{"formula": "NbNi₃", "sg": "P6₃/mmc", "xc": "phonons alone in PBEsol, at 300 K", "electronic mean free path ℓ at T = 300 K [nm]": 8.6}
{"formula": "SSeSn₂", "sg": "Pmc2₁", "xc": "MACE-MPA-0 (machine-learned potential)", "heat of formation [eV per atom]": -0.43}